At the r2SCAN level, Ni3Nb7O20 (Cm) shows a ρ_calc of 5.59 g/cc, a cohesive energy of 6.41 eV per atom and a D(EF) of 0.084 per eV per atom.
At the r2SCAN level, tetragonal BaPd₂O₄ (I4₁/a) shows a ρ_calc of 6.73 g/cc, an energy relative to the most stable decomposition products of 76 meV per atom, a cohesive energy of 4.37 eV per atom and a D(EF) of 0.46 per eV per atom.
At the r2SCAN level, orthorhombic ScAgHfSe₄ (Imma) shows a ρ_calc of 6.132 g/cc, a mean distance to the closest neighbouring atom of 2.624 Å, an a of 7.864 Å, a unit-cell edge length b of 7.949 Å, a c lattice constant of 11.21 Å and an average Hf-site bond length (6 nearest neighbors) of 2.678 Å.
According to PBEsol, tetragonal CoPd₂Zn (P4mm) has a ρ_calc of 10.63 g/cc, a mean distance to the closest neighbouring atom of 2.549 Å, an a of 2.742 Å, a c lattice constant of 7.004 Å and an average Pd-site bond length (12 nearest neighbors) of 2.701 Å.
At the r2SCAN level, tetragonal Ni₃Pt₅Si₄ (I4̄2m) (I4̄2m ordering, 58% unlike pairs) shows a ρ_calc of 12.24 g/cc, a mean distance to the closest neighbouring atom of 2.374 Å, an a of 5.573 Å and a c lattice constant of 11.04 Å.
At the r2SCAN level, L21 TiFe₂Ge shows a ρ_calc of 8.177 g/cc, a mean distance to the closest neighbouring atom of 2.483 Å, an a of 5.735 Å and an average Ge-site bond length (8 nearest neighbors) of 2.483 Å.
According to r2SCAN, tetragonal Fe₃Ir₅B₂ (P4/mbm) has a ρ_calc of 15.27 g/cc, an energy relative to the most stable decomposition products of 22 meV per atom, a cohesive energy of 6.41 eV per atom and a D(EF) of 0.30 per eV per atom.
At the r2SCAN level, rhombohedral LaMnCo₂ (R3̄m) shows a ρ_calc of 6.57 g/cc.
At the r2SCAN+U level, monoclinic ZnFe₂(AsO₃)₂(OH)₂ (C2/m) shows a ρ_calc of 3.99 g/cc and an energy relative to the most stable decomposition products of 106 meV per atom.
At the r2SCAN+U+rVV10 level, triclinic Mg₄Co₈Si₁₆O₃₉ClF₉ (P1) shows a ρ_calc of 2.91 g/cc and an energy relative to the most stable decomposition products of 36 meV per atom.
According to r2SCAN, hexagonal Tm₆CoBi₂ (P6̄2m) has a ρ_calc of 10.43 g/cc and a D(EF) of 0.47 per eV per atom.
According to r2SCAN+rVV10, amorphous 67SiO₂·13.6Al₂O₃·19.3BaO (remark: a learned potential made the glass) has a density d of 3.08 g/cc.
At the r2SCAN+U level, triclinic Li₅Ni₃Sn₂O₁₀ (P1) shows a ρ_calc of 5.36 g/cc and an energy relative to the most stable decomposition products of 15 meV per atom.
At the r2SCAN level, monoclinic Ta₂CoSi₂ (C2/m) shows a ρ_calc of 11.37 g/cc, an energy relative to the most stable decomposition products of 37 meV per atom, a cohesive energy of 6.59 eV per atom and a D(EF) of 0.28 per eV per atom.
At the r2SCAN level, cubic copper diselenide shows a ρ_calc of 6.38 g/cc, an energy relative to the most stable decomposition products of 9 meV per atom, a cohesive energy of 3.11 eV per atom and a D(EF) of 0.57 per eV per atom.
According to r2SCAN+rVV10, amorphous Zn57Si22Sn21 oxide (remark: a learned potential made the glass) has a density d of 5.10 g/cc.
At the r2SCAN level, rhombohedral yttrium(III) oxide (R3) shows a ρ_calc of 4.19 g/cc and a cohesive energy of 6.92 eV per atom. Measurements on Y2O3 (Ia-3) find a cohesive energy of 7.257 eV per atom (heats of formation). Measurements on Y2O3 (bcc, Ia-3) find a density of 5.03 g/cm³.
According to r2SCAN, Ni3Sn-type ZrNi₃ has a ρ_calc of 8.65 g/cc, an energy relative to the most stable decomposition products of -32 meV per atom, a cohesive energy of 5.35 eV per atom and a D(EF) of 0.33 per eV per atom. Experimentally, it has a density of 8.3 g/cm³.
According to PBEsol, hexagonal ferrous selenide (P6₃/mmc) has a ρ_calc of 7.448 g/cc, a mean distance to the closest neighbouring atom of 2.477 Å, an a of 3.756 Å, a c lattice constant of 4.921 Å and an average Fe-site bond length (8 nearest neighbors) of 2.485 Å. Measurements on it find a density of 6.7 g/cm³ (hexagonal, 298 K) and a = 3.637, c = 5.958 Å (NiAs type).
At the r2SCAN level, monoclinic CrVBO₅ (C2/c) shows a ρ_calc of 4.20 g/cc, an energy relative to the most stable decomposition products of 90 meV per atom and a cohesive energy of 6.05 eV per atom.
At the r2SCAN level, BePt3S4 (P42/mmc) shows a ρ_calc of 8.48 g/cc and an energy relative to the most stable decomposition products of 21 meV per atom.
According to r2SCAN, monoclinic Li₂Hf₄V₃N₉ (C2/m) has a ρ_calc of 9.04 g/cc and a cohesive energy of 6.34 eV per atom.
According to PBEsol, orthorhombic CaCuGa (Pnma) has a ρ_calc of 5.09 g/cc, an energy relative to the most stable decomposition products of -7 meV per atom and a D(EF) of 0.43 per eV per atom.
According to r2SCAN+rVV10, amorphous Hf₀.₅Al₀.₂₉La₀.₂₁O₁.₄₇₆N₀.₁₈₂ (remark: a learned potential made the glass) has a volumetric mass density of 7.240 g/cc, a Young's modulus of 128.080 GPa, a cation coordination number (mean) of 5.807, a mean bond distance of 2.158 Å and a formation energy E_f of -3.362 eV per atom.